GGA-PBEsol run on PdCo2Si2 (P4/mbm, #127) finished: volume of the unit cell = 114.7 Å³, number of formula units Z = 2, volume per atom = 11.47 Å³
r²SCAN+rVV10 run on Be2ZnMgTe4 (I-4, #82) finished: volume of the unit cell (16 atoms) = 421.8 Å³, volume per atom = 26.36 Å³
HSE run on Sr2STe (R-3m, #166) finished: volume of the unit cell (hexagonal axes) = 386.7 Å³, number of formula units Z = 3
r²SCAN run on CsCl-type RhMg (Pm-3m, #221) finished: volume of the unit cell (2 atoms) = 29.52 Å³, volume per atom = 14.76 Å³